Calculated properties

La7GeP5 (space group No. 63) by r2SCAN+rVV10 => energy above hull 0.0 meV/atom, cohesive energy 5.54 eV/atom, states at Fermi level 0.24 per eV per atom, unenhanced Sommerfeld coefficient 7.5 mJ/(mol K²), density 5.29 g/cm³
CrP4 (space group Cc) by r²SCAN => energy above hull 0.0 meV/atom, cohesive energy 3.72 eV/atom, states at Fermi level 0.24 per eV per atom, unenhanced Sommerfeld coefficient 2.85 mJ/(mol K²), density 3.72 g/cm³
Ir3Te2Se4 (space group No. 12) by r²SCAN => energy above hull 28 meV/atom, cohesive energy 4.37 eV/atom, states at Fermi level 0.30 per eV per atom, unenhanced Sommerfeld coefficient 6.30 mJ/(mol K²), density 10.17 g/cm³, formation energy with spin-orbit coupling -0.355 eV/atom
Sc5Rh3 (space group No. 65) by r²SCAN => energy above hull 103 meV/atom, cohesive energy 5.28 eV/atom, states at Fermi level 0.34 per eV per atom, unenhanced Sommerfeld coefficient 6.48 mJ/(mol K²), density 6.14 g/cm³
Cu2Ag3Au2 (space group No. 65) by r²SCAN => energy above hull 39 meV/atom, cohesive energy 3.34 eV/atom, states at Fermi level 0.27 per eV per atom, unenhanced Sommerfeld coefficient 4.41 mJ/(mol K²), density 12.71 g/cm³, formation energy with spin-orbit coupling -0.021 eV/atom
HgGaSbTe (space group No. 160) by r2SCAN+rVV10 => isochoric heat capacity (50 K) 48.8 J/(mol K), isochoric heat capacity (100 K) 77.2 J/(mol K), isochoric heat capacity (200 K) 92.8 J/(mol K), isochoric heat capacity (298 K) 96.4 J/(mol K), isochoric heat capacity (600 K) 98.8 J/(mol K), isochoric heat capacity (1000 K) 99.6 J/(mol K)
Ag2Au7Ga2 (space group No. 71) by r²SCAN => energy above hull 21 meV/atom, cohesive energy 3.32 eV/atom, states at Fermi level 0.26 per eV per atom, unenhanced Sommerfeld coefficient 6.6 mJ/(mol K²), density 14.8 g/cm³, formation energy with spin-orbit coupling -0.100 eV/atom
Ti7VN8 (space group No. 225) by r²SCAN => energy above hull 5 meV/atom, cohesive energy 6.60 eV/atom, states at Fermi level 0.36 per eV per atom, unenhanced Sommerfeld coefficient 13.6 mJ/(mol K²), density 5.48 g/cm³
(10-10)-oriented hexagonal GdPdAl surface, 6.2 Å slab by PBEsol+DMFT => electronic heat capacity coefficient γ 4.884 mJ/(mol K²)
Sb-substituted Ni3In (2 of 6 In sites) by r²SCAN => volume change on forming from the elements -15.71 %, heat of formation -0.0802 eV/atom, energy above competing phases 0.0364 eV/atom
LaRu2Si2 (space group I4/mmm) by r²SCAN => isochoric heat capacity (50 K) 26.0 J/(mol K), isochoric heat capacity (100 K) 61.5 J/(mol K), isochoric heat capacity (200 K) 97.5 J/(mol K), isochoric heat capacity (298 K) 110.5 J/(mol K), isochoric heat capacity (600 K) 121.0 J/(mol K), isochoric heat capacity (1000 K) 123.5 J/(mol K)
YMn4B4 (space group No. 13) by r²SCAN => energy above hull 78 meV/atom, cohesive energy 5.02 eV/atom, states at Fermi level 0.33 per eV per atom, unenhanced Sommerfeld coefficient 7.11 mJ/(mol K²), density 5.90 g/cm³
La3AsO3 (space group No. 12) by r²SCAN => vibrational entropy (50 K) 23.8 J/(mol K), vibrational entropy (100 K) 72.8 J/(mol K), vibrational entropy (200 K) 155.4 J/(mol K), vibrational entropy (298 K) 214.2 J/(mol K), vibrational entropy (600 K) 329.0 J/(mol K), vibrational entropy (1000 K) 417.2 J/(mol K)
AuVS2 (space group P63/mmc) by r²SCAN => vibrational entropy (50 K) 15.6 J/(mol K), vibrational entropy (100 K) 37.6 J/(mol K), vibrational entropy (200 K) 78.0 J/(mol K), vibrational entropy (298 K) 110.0 J/(mol K), vibrational entropy (600 K) 174.4 J/(mol K), vibrational entropy (1000 K) 224.0 J/(mol K)
a-Si–C–N–H (22 at.% Si, 18 at.% C, 21 at.% N and 39 at.% H, 2.007 g/cm3) by r2SCAN+rVV10 (remark: a learned potential made the glass) => vibrational entropy at 300 K 1.082 k_B per atom, zero-point energy 183 meV/atom
Mn2VGa (space group No. 225) by r²SCAN => vibrational entropy (50 K) 7.6 J/(mol K), vibrational entropy (100 K) 33.2 J/(mol K), vibrational entropy (200 K) 84.0 J/(mol K), vibrational entropy (298 K) 119.6 J/(mol K), vibrational entropy (600 K) 186.8 J/(mol K), vibrational entropy (1000 K) 237.2 J/(mol K)
SmRh2Si2 (space group Fmmm) by PBEsol+DMFT => electronic heat capacity coefficient γ 6.500 mJ/(mol K²)
CoCu2Ti4 (space group R-3m) by PBEsol+DMFT => electronic heat capacity coefficient γ 18.669 mJ/(mol K²)
vanadium phosphide (VP) (space group No. 109) by PBEsol+DMFT => electronic heat capacity coefficient γ 0.606 mJ/(mol K²)
SrGeOS (space group No. 57) by r²SCAN => isochoric heat capacity (50 K) 23.6 J/(mol K), isochoric heat capacity (100 K) 52.0 J/(mol K), isochoric heat capacity (200 K) 78.8 J/(mol K), isochoric heat capacity (298 K) 88.4 J/(mol K), isochoric heat capacity (600 K) 96.4 J/(mol K), isochoric heat capacity (1000 K) 98.4 J/(mol K)
MnCo5Al4 (space group No. 123) by r²SCAN => energy above hull 16 meV/atom, cohesive energy 4.57 eV/atom, states at Fermi level 0.26 per eV per atom, unenhanced Sommerfeld coefficient 6.1 mJ/(mol K²), density 6.65 g/cm³
GdIn3 (space group No. 221) by r²SCAN => energy above hull 0.0 meV/atom, cohesive energy 3.33 eV/atom, states at Fermi level 0.46 per eV per atom, unenhanced Sommerfeld coefficient 4.32 mJ/(mol K²), density 8.38 g/cm³
Nb2FeCo3 (space group No. 194) by r²SCAN => energy above hull 86 meV/atom, cohesive energy 5.36 eV/atom, states at Fermi level 1.11 per eV per atom, unenhanced Sommerfeld coefficient 15.66 mJ/(mol K²), density 8.82 g/cm³
SnCo3Ge2 (space group No. 191) by PBEsol+DMFT => electronic heat capacity coefficient γ 5.898 mJ/(mol K²)